Calculated properties

trigonal MgGe2SnS5 (P3m1); rev-vdW-DF2; volume of the conventional unit cell: 189.2 Å³; number of atoms in the cell: 9
orthorhombic PbHg4S3Se2 (Imm2); PET-MAD-S 1.6 (machine-learned potential); volume of the conventional unit cell: 585.3 Å³; number of atoms in the cell: 20; volume per atom: 29.27 Å³
monoclinic Bi2CrSbS6 (P21/m); r2SCAN+rVV10; volume of the conventional unit cell: 944.0 Å³; number of formula units Z: 4; volume per atom: 23.60 Å³
trigonal ZnI2 (P-3m1); PET-MAD-S 1.6+D3(BJ) (machine-learned potential); volume of the conventional unit cell (Z = 1): 94.57 Å³
trigonal Ni2Au4Cu3Sn3 (P3m1); PET-OMat-S (machine-learned potential); volume of the conventional unit cell (Z = 1): 208.9 Å³; volume per atom: 17.41 Å³
monoclinic Ga2BP3 (Cm); r2SCAN; volume of the conventional unit cell: 410.8 Å³; number of atoms in the cell: 24
monoclinic SnHfV2S8 (P2/m); HSE06+D3(BJ) (remark: doubtful: the cell isn't fully relaxed); volume of the conventional unit cell: 231.7 Å³; number of atoms in the cell: 12; volume per atom: 19.31 Å³
tetragonal TiRuGe (P4/nmm); revPBE; volume of the conventional unit cell (6 atoms): 100.7 Å³; volume per atom: 16.79 Å³
hexagonal HfN (P63/mmc); CHGNet 0.3.0 (machine-learned potential); volume of the conventional unit cell (8 atoms): 93.28 Å³
monoclinic CaGeI4 (C2/m); rVV10; volume of the conventional unit cell: 459.5 Å³; number of atoms in the cell: 12
orthorhombic NaGaCl2F2 (Cmcm); r2SCAN; volume of the conventional unit cell (Z = 4): 473.8 Å³
Zr2In2N (R-3m); r2SCAN; volume of the conventional unit cell (hexagonal axes): 289.7 Å³; number of atoms in the cell: 15; volume per atom: 19.32 Å³
InLiO (C2/m); PET-OMat-S (machine-learned potential); volume of the conventional unit cell (Z = 8): 403.2 Å³; volume per atom: 16.80 Å³
HgSb2O6 (P-31m); PBE; volume of the conventional unit cell (9 atoms): 125.2 Å³
orthorhombic Cs2Pt(CN)4 (Imma); r2SCAN; volume of the conventional unit cell: 1052 Å³; number of atoms in the cell: 44
cubic Ra3SbO (Pm-3m); r2SCAN+rVV10; volume of the conventional unit cell (5 atoms): 170.9 Å³